Calculated properties

1. beta-Cu2HgI4 in I-42m: r2SCAN conventional cell volume (Z = 2) 467.3 Å³, volume per atom 33.38 Å³
2. AlGeO3 in P-31m: r2SCAN0 conventional cell volume (Z = 2) 114.2 Å³
3. RhAu2Zn in P4/mmm: r2SCAN conventional cell volume 62.16 Å³, number of atoms in the cell 4, volume per atom 15.54 Å³
4. A15 Ta3Au in Pm-3n: CHGNet 0.3.0 (machine-learned potential) conventional cell volume 144.2 Å³, number of formula units Z 2
5. L12 NiPt3 in Pm-3m: r2SCAN conventional cell volume 57.12 Å³, number of formula units Z 1
6. PbSi5C6 in P31m: PET-OMAD-S+D3(BJ) (machine-learned potential) conventional cell volume 134.0 Å³, number of atoms in the cell 12, volume per atom 11.17 Å³
7. Bi3CuGe6O18 in P1: r2SCAN conventional cell volume 415.5 Å³, number of atoms in the cell 28
8. half-Heusler IrMnSb: CHGNet 0.3.0 (machine-learned potential) conventional cell volume 233.1 Å³, number of formula units Z 4, volume per atom 19.43 Å³
9. tetragonal BaCN2: r2SCAN conventional cell volume 261.3 Å³, number of formula units Z 4, volume per atom 16.33 Å³
10. TiNbSi4 in F222: PET-OMAD-S (machine-learned potential) conventional cell volume 339.0 Å³, number of atoms in the cell 24, volume per atom 14.13 Å³
11. LaRhIn5 in P4/mmm: r2SCAN conventional cell volume 169.1 Å³, number of formula units Z 1
12. LiSc2O3 in C2/m: r2SCAN conventional cell volume (36 atoms) 375.8 Å³